Calculated properties

formula & symmetry & functional & result \\
\hline
F5GaHg & C2/c & r²SCAN+rVV10 & unit cell volume (Z = 4) 374.1 Å³; volume per atom 13.36 Å³ \\
wurtzite ZnO & P63mc & revPBE & cell volume V 50.64 Å³; number of formula units Z 2 \\
rocksalt tin(II) selenide & - & PET-MAD-S 1.6 (machine-learned potential) & unit cell volume 219.2 Å³; number of formula units Z 4 \\
EuOI & P4/nmm & r²SCAN+D3(BJ) & unit cell volume (6 atoms) 147.6 Å³; volume per atom 24.60 Å³ \\
cinnabar-type cadmium telluride & P3121 & Stillinger-Weber (force field) & cell volume 195.0 Å³; number of atoms in the cell 6 \\
AlNaTe2 & I-42d & r²SCAN+rVV10 & cell volume V (Z = 4) 530.1 Å³; volume per atom 33.13 Å³ \\
GeSc2SeTe3 & Imm2 & PET-OMat-S (machine-learned potential) & unit cell volume (Z = 2) 398.3 Å³; volume per atom 28.45 Å³ \\
CaGe2Pt2Si4Sr & Amm2 & HISS & unit cell volume 369.8 Å³; number of formula units Z 2; volume per atom 18.49 Å³ \\
Hf3WFe8 & R3m & r2SCAN & volume of the conventional unit cell (hexagonal axes) 505.4 Å³; number of formula units Z 3 \\
Al4CoO8Zn & F-43m & r²SCAN+U & unit cell volume (Z = 4) 529.8 Å³ \\
Cu3Mo & P63/mmc & PBEsol & conventional cell volume 99.63 Å³; number of formula units Z 2 \\
molybdenum mononitride & P63/mmc & PBEsol & cell volume (Z = 4) 78.60 Å³; volume per atom 9.826 Å³ \\
PbS4Si & I-4 & PET-OMAD-S (machine-learned potential) & unit cell volume 315.2 Å³; number of atoms in the cell 12 \\
LaTaNbIr2 & F222 & MACE-MPA-0 (machine-learned potential) & volume of the conventional unit cell (20 atoms) 429.5 Å³ \\
ZrNbAl4 & F-43m & r2SCAN & volume of the conventional unit cell 399.1 Å³; number of atoms in the cell 24 \\
CHfNb & Cm & r2SCAN & unit cell volume 271.8 Å³; number of formula units Z 6 \\